Simulation summary

Cu2CdO4 (I41/a, No. 88) was studied in derived from AMSET without the carriers' screening of phonons (r²SCAN's bands fitted to HSE06's, with spin-orbit coupling), and from the phonons' Boltzmann equation (r²SCAN+U), where its n-type zT_max at 900 K with κ_lat extrapolated from 300 K equals 0.351.